1. Sr3AlSi3 (space group #12): r²SCAN L* 72, a* 1, CIE 1976 b* coordinate -1, metric chroma C*ab 1
2. Y3MgIr3Zn2 (space group #38): r²SCAN L* 80, a* 2, CIE 1976 b* coordinate 0.00, metric chroma C*ab 2
3. SrLa2YSe4 (space group P2/m): r²SCAN+rVV10 L* 54, a* 2, CIE 1976 b* coordinate 36, metric chroma C*ab 36
4. Ta4Mo3Mn (space group #123): r²SCAN L* 78, a* 0.00, CIE 1976 b* coordinate 0.00, metric chroma C*ab 1
5. TaRh2Au (space group #123): r²SCAN L* 82, a* 0.00, CIE 1976 b* coordinate -3, metric chroma C*ab 3
6. Hf2TaPd (space group #123): r²SCAN L* 83, a* -2, CIE 1976 b* coordinate 9, metric chroma C*ab 9
7. Ca2Ru2Ga2C (space group #12): r²SCAN L* 75, a* 1, CIE 1976 b* coordinate 0.00, metric chroma C*ab 1
8. MgHf2Zr (space group P4mm): r²SCAN L* 81, a* 1, CIE 1976 b* coordinate 3, metric chroma C*ab 3
9. TaFeRu2 (space group #123): r²SCAN L* 82, a* -1, CIE 1976 b* coordinate 2, metric chroma C*ab 2
10. Sc2Ag (space group Pnma): r²SCAN L* 73, a* 2, CIE 1976 b* coordinate -1, metric chroma C*ab 2
11. Li2PtGa2 (space group #166): r²SCAN L* 82, a* -2, CIE 1976 b* coordinate 14, metric chroma C*ab 14
12. CaZr4N5 (space group #71): r²SCAN L* 83, a* 1, CIE 1976 b* coordinate 73, metric chroma C*ab 73
13. YbRhB4 (space group Pbam): r²SCAN L* 73, a* -1, CIE 1976 b* coordinate 6, metric chroma C*ab 6
14. BaGaSi (space group #187): r²SCAN L* 70, a* -5, CIE 1976 b* coordinate 6, metric chroma C*ab 8
15. Ti2Rh4Zn3 (space group #164): r²SCAN L* 78, a* -1, CIE 1976 b* coordinate 2, metric chroma C*ab 2
16. W5Mo (space group C2/m): r²SCAN L* 80, a* -1, CIE 1976 b* coordinate 3, metric chroma C*ab 3
17. Ag9Ga2Sn (space group #123): r²SCAN L* 93, a* -3, CIE 1976 b* coordinate 22, metric chroma C*ab 22
18. Mg4RhPt3 (space group #123): r²SCAN L* 85, a* 3, CIE 1976 b* coordinate 5, metric chroma C*ab 6
19. Mg3RhGa (space group #59): r²SCAN L* 80, a* -1, CIE 1976 b* coordinate 0.00, metric chroma C*ab 1
20. Ta4CrRu3 (space group P4/mmm): r²SCAN L* 79, a* 0.00, CIE 1976 b* coordinate 0.00, metric chroma C*ab 0.00
21. HoNiGe (space group Pnma): r²SCAN L* 72, a* 2, CIE 1976 b* coordinate 4, metric chroma C*ab 4
22. SrAgIn2 (space group R-3m): r²SCAN L* 70, a* 6, CIE 1976 b* coordinate -1, metric chroma C*ab 6
23. V3CrB4 (space group Pmm2): r²SCAN L* 77, a* 4, CIE 1976 b* coordinate 5, metric chroma C*ab 6
24. Zr2ZnN (space group #63): r²SCAN L* 78, a* 3, CIE 1976 b* coordinate 1, metric chroma C*ab 3